Computed values

Compound; Space group; Case; Functional; Remark; Result
Hf3FeAl4; P4/mmm; -; HSE06; -; lowest optical-branch frequency at the BZ center (negative for an imaginary mode) 68.65 1/cm
NaErS2; I41/amd; -; r2SCAN+rVV10; 4f moments left out; total magnetic moment per atom 0.0 μB/atom
MnAg2Au; I4/mmm; -; r2SCAN; -; N(EF) 0.31 per eV per atom
ScPdGa; Pnma; -; r2SCAN; -; "elastic shear modulus 35.2 GPa; E 95.8 GPa; Poisson ratio (ν) 0.36; D_calc 7.10 g/cc; bulk modulus B 108 GPa; A^U 0.91"
F-43m AlAs(110) on C2 BaTi2O5(10-1); -; -; r2SCAN+rVV10; -; "interface separation energy 1.28 J m-2; shortest interatomic distance across the interface 1.82 Å; dipole potential step across the interface 1.06 eV"
Mo2NbSnS8; Amm2; uniaxial strain ε = -2.4% along [001]; GFN1-xTB (tight binding); -; calculated energy gap 0.0 eV
Sc4CoAu; C2/c; -; r2SCAN; -; "minimum scandium–cobalt bond distance d_min 2.47 Å; minimum scandium–gold bond distance d_min 2.79 Å"
YIr2O6; P-31m; -; HSE06; -; "maximum magnitude of the atomic-sphere moment μ(Ir) 0.67 μ_B; maximum magnitude of the atomic-sphere moment μ(O) 0.17 μ_B"